DFT results

At the r²SCAN level, AsPO5 (space group P212121) (remark: signs depend on the cell's orientation) shows an ionic Pockels coefficient r63 of -0.26 pm/V, an ionic Pockels coefficient r52 of 0.34 pm/V and an ionic Pockels coefficient r41 of 0.21 pm/V.
According to r²SCAN, Hg8S5Te3 (space group No. 156) has an average volume per atom of 29 Å³/atom.
At the HSE06 level, VTa2W3 (space group No. 123) shows a calculated band-gap energy of 0.0 eV.
According to r2SCAN+rVV10, BiF4 (space group No. 139) has a monolayer ionization energy of 9.18 eV, a χ (monolayer) of 7.73 eV, a monolayer thickness between outermost atomic centers of 2.41 Å, a single-layer strain on separation from the parent crystal of 0.0 %, a bulk interlayer spacing of 5.27 Å and a shortest interlayer contact distance d_min of 2.87 Å.
At the RS-DDH+SOC level, Mg5SSeTe3 (space group No. 160) (-1.6% uniaxial strain along [0001]) shows a calculated E_g (direct) of 2.787 eV.
At the r2SCAN with HSE06 band edges level, oxygen-site fluorine in barium molybdate(VI) (BaMoO4) (space group No. 11) (site 2e at 0.36 0.25 0.01) (remark: further charges may be stable) shows a donor level (+/0) above E_v of 4.04 eV, a donor level (+/0) below E_c of 1.56 eV, an acceptor level (0/−) above E_v of 5.12 eV and an acceptor level (0/−) below E_c of 0.48 eV.
According to r2SCAN+rVV10 with HSE06 band edges, ZnO(10-10) (P6_3mc) grown on 6H SiC(0001)B (remark: this method missed its lab check) has a valence band lineup (film measured from the substrate) of -2.25 eV and a conduction band lineup (film measured from the substrate) of -2.64 eV.
According to r2SCAN+rVV10 with HSE06 band edges, barium-site lanthanum in Ba6Te3SeS2 (space group No. 12) (site 4i at 0.24 0 0.73, in the growth that favours it most) has an E_f(q = +1, E_F = E_VBM) of -1.70 eV and an E_f(q = 0, E_F = E_VBM) of 0.61 eV.
At the GGA-PBEsol level, SnGa4S7 (space group No. 7) (+2% biaxial strain in the (001) plane) shows an average electron effective mass of 0.34 m_e.
Experimentally, ZrSi (Pnma) has a formation enthalpy of -37 kcal/mol (FeB type, 298 K). According to r2SCAN-L, FeB-type zirconium monosilicide has an E_form of -0.9 eV atom⁻¹.
At the r²SCAN level, Ag2AuV3S6 (space group No. 189) shows an Ag 4d electron count per atom (filled states) of 9.8, an occupied Ag 4d band centre relative to E_F of -4.67 eV, an Au 5d electron count per atom (filled states) of 9.6, an occupied Au 5d band centre relative to E_F of -4.44 eV, a V 3d electron count per atom (filled states) of 3.9 and an occupied V 3d band centre relative to E_F of -2.44 eV.
According to r²SCAN, Co3Al (space group No. 225) has a crystal density of 7.48 g/cm³.
At the r2SCAN+U shifted to the HSE06 gap level, Sr3Fe2O8 (space group R-3m) shows a calculated blueshift of the absorption onset from the bandgap of 0.10 eV, a direct absorption edge (α = 10 μm⁻¹) of 1.83 eV and a theoretical maximum power conversion efficiency of a 0.5 μm thick solar cell from direct absorption of 24.6 %.
According to r2SCAN+rVV10, amorphous zirconium lanthanum hafnium oxynitride (Zr0.4La0.31Hf0.29O1.684N0.107) (remark: a learned potential made the glass) has a mass per unit volume of 6.685 g/cm³, a modulus of elasticity in tension of 115.753 GPa, a mean cationic coordination number ⟨CN⟩ of 6.386, a mean bond length of 2.245 Å and a formation energy E_f of -3.588 eV atom⁻¹.
According to r2SCAN+U, Bi3FeO7 (space group No. 4) (at 600 K) has a frequency at 50% cumulative lattice thermal conductivity of 35 cm⁻¹ and a frequency at 90% cumulative lattice thermal conductivity of 164 cm⁻¹.
According to r²SCAN, Hf4Rh7Si6 (space group No. 229) has a reflection dip wavelength λ_dip of 520 nm and a dip reflectance of 48 %.